Calculated properties

According to r2SCAN shifted to the HSE06 gap, CaAgZn<sub>2</sub>F<sub>8</sub> (No. 119) has an ordinary refractive index at 589 nm of 1.83 and a refractive index n<sub>c</sub> at 589 nm of 1.58. According to r2SCAN+rVV10 shifted to the HSE06 gap, RbGdHgTe3 (Cmcm) has a refractive index for 589 nm light polarised parallel to the a-axis of 3.18, a real part of the refractive index for E ∥ b at 589 nm of 2.97 and a refractive index n<sub>c</sub> at 589 nm of 3.34.